Simulation summary

r2SCAN+rVV10 with HSE06 band edges run on Ba2ZrS4 in I4/mmm, S vacancy, site 4e at 0 0 0.16 (remark: further charges may be stable; The perfect crystal gains by a distortion that a defect or a carrier set off in another calculation, so it is probably unstable at 0 K, and these numbers are for the undistorted form) finished: (2+/1+) level relative to the valence band maximum = 1.34 eV, (2+/1+) level's depth below the conduction band minimum = 0.01 eV, (1+/0) level relative to the valence band maximum = 1.35 eV, (1+/0) level's depth below the conduction band minimum = 0.00 eV
r2SCAN with HSE06 band edges run on YScO2Se in P21/m, yttrium-site magnesium (MgY) (remark: further charges may be stable) finished: (0/1-) level relative to the valence band maximum = 0.53 eV, (0/1-) level's depth below the conduction band minimum = 2.72 eV
HSE run on perovskite CaZrS3, sulfur-site nitrogen (NS), 4c site (0.46, 0.25, 0.63) finished: (3+/1-) level relative to the valence band maximum = 0.55 eV, (3+/1-) level's depth below the conduction band minimum = 1.48 eV
r²SCAN run on monoclinic ZrO2 in P21/c, carbon–strontium defect pair (CO–SrZr) (remark: C_O–Sr_Zr(+4) is lower with its parts further apart; the host may rearrange around C_O–Sr_Zr(+4); C_O–Sr_Zr(+4) may not be converged) finished: (4+/2+) level relative to the valence band maximum = 1.87 eV
r2SCAN with HSE06 band edges run on AcSF in P4/nmm, interstitial H finished: (1+/1-) level relative to the valence band maximum = 2.61 eV, (1+/1-) level's depth below the conduction band minimum = 0.31 eV
r2SCAN with HSE06 band edges run on Ca3Ti2O7 in Cmc21, titanium-site nickel (NiTi) finished: (1-/2-) level relative to the valence band maximum = 2.20 eV, (1-/2-) level's depth below the conduction band minimum = 1.86 eV
HSE run on BeSnAsP in I212121, Sn on Be's site (remark: further charges may be stable) finished: (2+/0) level relative to the valence band maximum = 1.22 eV, (2+/0) level's depth below the conduction band minimum = 0.16 eV
HSE run on BaMgBiF in P4/nmm, magnesium-site aluminum (AlMg) finished: (1+/0) level relative to the valence band maximum = 1.48 eV, (1+/0) level's depth below the conduction band minimum = 0.02 eV
r2SCAN with HSE06 band edges run on mullite-type Bi2Al4O9, aluminum-site iron (FeAl), on the 4e position, fractional coordinates 0, 0, 0.26 finished: (2+/1+) level relative to the valence band maximum = 0.68 eV, (2+/1+) level's depth below the conduction band minimum = 3.42 eV, (1+/0) level relative to the valence band maximum = 1.28 eV, (1+/0) level's depth below the conduction band minimum = 2.82 eV, (0/1-) level relative to the valence band maximum = 3.58 eV
r2SCAN with HSE06 band edges run on Sr2Zr7O16 in R-3, interstitial Sr finished: (2+/1+) level relative to the valence band maximum = 4.42 eV, (2+/1+) level's depth below the conduction band minimum = 1.25 eV
HSE run on CdSiAsP in I212121, arsenic-site oxygen (OAs) finished: (1+/1-) level relative to the valence band maximum = 1.16 eV, (1+/1-) level's depth below the conduction band minimum = 0.69 eV
r2SCAN with HSE06 band edges run on Li4GeO4 in Cmcm, oxygen-site fluorine (FO), site (0, 0.2, 0.51), multiplicity 8, Wyckoff letter f finished: (1+/0) level relative to the valence band maximum = 4.29 eV, (1+/0) level's depth below the conduction band minimum = 1.90 eV, (0/1-) level relative to the valence band maximum = 4.49 eV, (0/1-) level's depth below the conduction band minimum = 1.70 eV
HSE run on ordered MgSiAs1.5P0.5 in C2, magnesium-site vacancy (VMg) (remark: further charges may be stable) finished: (2+/1+) level relative to the valence band maximum = 0.14 eV, (2+/1+) level's depth below the conduction band minimum = 1.69 eV, (1+/0) level relative to the valence band maximum = 0.22 eV, (1+/0) level's depth below the conduction band minimum = 1.62 eV, (0/1-) level relative to the valence band maximum = 0.42 eV, (0/1-) level's depth below the conduction band minimum = 1.41 eV
HSE run on TiAs2O7 in C2/c, O vacancy, site 8f at 0.24 0.01 0.92 (remark: further charges may be stable) finished: (2+/0) level relative to the valence band maximum = 2.35 eV, (2+/0) level's depth below the conduction band minimum = 2.23 eV
r²SCAN run on amorphous InGaZnO4, C on O's site, mean over sites (remark: the same calculation in HSE06 failed its lab check; a learned potential made the glass) finished: (2+/1+) level relative to the valence band maximum = 1.75 eV, (1+/0) level relative to the valence band maximum = 1.77 eV, (0/1-) level relative to the valence band maximum = 1.90 eV, (1-/2-) level relative to the valence band maximum = 1.88 eV, (2+/0) level relative to the valence band maximum = 1.74 eV, (1+/1-) level relative to the valence band maximum = 1.92 eV
DD-RSH-CAM run on ordered Mg0.4Zn0.6Se0.2S0.8 in I-4m2, magnesium-site vacancy (VMg) (remark: further charges may be stable) finished: (4+/3+) level relative to the valence band maximum = 0.27 eV, (4+/3+) level's depth below the conduction band minimum = 3.99 eV, (3+/2+) level relative to the valence band maximum = 0.49 eV, (3+/2+) level's depth below the conduction band minimum = 3.77 eV, (2+/0) level relative to the valence band maximum = 1.11 eV, (2+/0) level's depth below the conduction band minimum = 3.14 eV
HSE run on BaBi2B4O10 in P21/c, bismuth-site vanadium, on the 4e position, fractional coordinates 0.27, 0.65, 0.63 finished: (2+/1+) level relative to the valence band maximum = 1.57 eV, (2+/1+) level's depth below the conduction band minimum = 3.13 eV, (1+/0) level relative to the valence band maximum = 1.69 eV, (1+/0) level's depth below the conduction band minimum = 3.01 eV, (0/1-) level relative to the valence band maximum = 3.15 eV, (0/1-) level's depth below the conduction band minimum = 1.55 eV
r2SCAN with HSE06 band edges run on MgTa2Ir3Sb3 in Cc, antimony-site tellurium (TeSb), 4a position with (x, y, z) = (0.27, 0.42, 0.75) finished: (1+/0) level relative to the valence band maximum = 1.51 eV, (1+/0) level's depth below the conduction band minimum = 0.02 eV
HSE run on SrB2S4 in P21/c, native strontium interstitial (Sr_i) (remark: further charges may be stable) finished: (2+/1+) level relative to the valence band maximum = 2.53 eV, (2+/1+) level's depth below the conduction band minimum = 1.29 eV, (1+/0) level relative to the valence band maximum = 3.32 eV, (1+/0) level's depth below the conduction band minimum = 0.51 eV
r2SCAN with HSE06 band edges run on CaBi4O9 in P2/c, oxygen-site vacancy (VO), 2f position, fractional coordinates 0.5, 0.43, 0.25 (remark: further charges may be stable; From another starting structure this defect rearranged the whole cell, so a lower form exists, its energies are upper limits, and its levels may be wrong) finished: (2+/0) level relative to the valence band maximum = 1.28 eV, (2+/0) level's depth below the conduction band minimum = 0.92 eV, (0/1-) level relative to the valence band maximum = 1.56 eV, (0/1-) level's depth below the conduction band minimum = 0.64 eV, (1-/2-) level relative to the valence band maximum = 1.94 eV, (1-/2-) level's depth below the conduction band minimum = 0.26 eV
DD-RSH-CAM run on Bi2In4S9 in P-3c1, sulfur-site vacancy (VS), 12g site at (0.03, 0.38, 0.92) finished: (2+/0) level relative to the valence band maximum = 1.46 eV, (2+/0) level's depth below the conduction band minimum = 0.58 eV, (0/2-) level relative to the valence band maximum = 1.66 eV, (0/2-) level's depth below the conduction band minimum = 0.38 eV
r²SCAN run on hexagonal La2O3 in P-3m1, aluminum–strontium defect pair (AlLa–SrLa) finished: (0/1-) level relative to the valence band maximum = 0.23 eV
HSE run on Zn4B6O13 in I-43m, hydrogen at an interstitial site (H_i) finished: (1+/1-) level relative to the valence band maximum = 4.17 eV, (1+/1-) level's depth below the conduction band minimum = 1.30 eV
HSE run on a-Zr–Al–O (18.2 at.% Zr, 18.2 at.% Al and 63.6 at.% O), oxygen-site silicon (SiO), ⟨…⟩ over sites (remark: this method failed its lab check; a learned potential made the glass) finished: (2+/1+) level relative to the valence band maximum = 4.23 eV, (2+/1+) level's depth below the conduction band minimum = 1.04 eV, (1+/0) level relative to the valence band maximum = 3.68 eV, (1+/0) level's depth below the conduction band minimum = 1.60 eV, (0/1-) level relative to the valence band maximum = 4.57 eV, (0/1-) level's depth below the conduction band minimum = 0.70 eV